First-principles data

| compound | space group | method | result |
|---|---|---|---|
| orthorhombic BaSrZn$_2$O$_4$ | Amm2, orthorhombic | DFT (PBEsol) | unit cell volume 229.8 Å³; number of formula units Z 2 |
| cubic NaIn | Fd-3m, cubic | optB88-vdW | unit cell volume (16 atoms) 413.7 Å³ |
| hexagonal BiCuO$_2$ | P6$_3$/mmc, hexagonal | r2SCAN meta-GGA | unit cell volume (8 atoms) 138.2 Å³ |
| tetragonal LaCeNi$_2$Bi$_2$ | P-4m2, tetragonal | PET-OMat-S (machine-learned potential) | unit cell volume (Z = 1) 148.5 Å³ |